{"compound": "Sr2NbMoO6", "space_group": "P21/c", "method": "r²SCAN", "theoretical density [g/cc]": 5.89, "energy relative to competing phases [meV/atom]": 1, "cohesive energy (E_coh) [eV/atom]": 6.19}
{"compound": "Rb2AgGaF6 (rubidium silver gallium fluoride)", "space_group": "Fm-3m", "method": "HSE", "formation enthalpy [eV/atom]": -2.6}